First-principles data

crystal & symmetry & functional & result \\
\hline
SrCdSnH2 & P3m1 & GGA-PBEsol & unit cell volume 91.77 Å³; number of formula units Z 1 \\
PbScAlS4 & C2/m & r2SCAN meta-GGA & unit cell volume (28 atoms) 688.8 Å³; volume per atom 24.60 Å³ \\
LaBiO2Te & I4mm & HSE06 hybrid DFT & cell volume 211.1 Å³; number of formula units Z 2 \\
Hf3V2N5 & Immm & PET-OMat-S (machine-learned potential) & unit-cell volume 213.9 Å³; number of formula units Z 2; volume per atom 10.69 Å³ \\
LaRuGa & P4/nmm & r2SCAN meta-GGA & cell volume 137.7 Å³; number of atoms in the cell 6; volume per atom 22.96 Å³ \\
inverse Heusler Fe2CoSi & - & r2SCAN0 & unit cell volume 189.0 Å³; number of atoms in the cell 16; volume per atom 11.81 Å³ \\
ullmannite-type NiSbSe & - & r2SCAN meta-GGA & volume of the conventional unit cell (12 atoms) 227.0 Å³ \\
ScGa5N6 & P-4m2 & r2SCAN meta-GGA & volume of the unit cell 143.2 Å³; number of atoms in the cell 12 \\
ZrPtGa & P-62m & GGA-PBEsol & unit cell volume (Z = 3) 155.0 Å³; volume per atom 17.22 Å³ \\
Na6VWO8 & P2 & GGA-PBEsol & unit cell volume 185.4 Å³; number of formula units Z 1 \\
ScZnAlC2 & P-4m2 & GGA-PBE & unit cell volume 68.06 Å³; number of atoms in the cell 5 \\
SnSi9 & Imm2 & PET-OMat-S (machine-learned potential) & unit cell volume 433.1 Å³; number of formula units Z 2 \\
YScAl4 & F-43m & r2SCAN+D3(BJ) & unit-cell volume 451.1 Å³; number of formula units Z 4; volume per atom 18.80 Å³ \\
barite-type BaBeF4 & - & r2SCAN meta-GGA & unit cell volume (24 atoms) 328.8 Å³; volume per atom 13.70 Å³ \\
KTlO & C2/m & N12 & cell volume V (12 atoms) 285.4 Å³; volume per atom 23.78 Å³ \\
VMoN2 & P-6m2 & r2SCAN meta-GGA & unit-cell volume 74.25 Å³; number of formula units Z 2; volume per atom 9.282 Å³ \\
Ti2ZrS5Se & P3m1 & PBE+D3(BJ) & volume of the unit cell (9 atoms) 177.0 Å³; volume per atom 19.67 Å³ \\
Ba2PdS & P4/mmm & HSE06 hybrid DFT & unit-cell volume 134.2 Å³; number of formula units Z 1; volume per atom 33.56 Å³ \\
ScRh3 & P63/mmc & GGA-PBEsol & cell volume V 116.6 Å³; number of formula units Z 2 \\
CuInSn2SiN4 & R3m & r2SCAN+rVV10 & unit cell volume (hexagonal axes) 439.0 Å³; number of atoms in the cell 27 \\
ordered IrIn0.5Ga0.5 & P4/mmm & optPBE-vdW & volume of the conventional unit cell 63.72 Å³; number of atoms in the cell 4 \\
ZnBeO2 & I-42d & r2SCAN meta-GGA & cell volume 143.4 Å³; number of atoms in the cell 16 \\
Zr3GaO & Cmcm & r2SCAN meta-GGA & conventional cell volume (20 atoms) 339.0 Å³; volume per atom 16.95 Å³ \\
Rb2ThPbSeS3 & Pm & r2SCAN+SOC & unit-cell volume 249.6 Å³; number of atoms in the cell 8 \\